{"formula": "Ti₂P₄O₁₃S", "sg": "P1, triclinic", "xc": "r2SCAN+rVV10", "computed band-gap energy [eV]": 2.30}
{"formula": "YIG garnet", "xc": "HSE06", "computed band-gap energy [eV]": 3.21, "measured": "band gap = 3.0 eV"}
{"formula": "CaCoH₃", "sg": "Pm-3m, cubic", "xc": "r2SCAN", "computed band-gap energy [eV]": 1.97}
{"formula": "laurionite-type BaHOCl", "case": "(010) surface plane, thickness t = 7.1 Å", "xc": "HSE12", "computed band-gap energy [eV]": 5.82}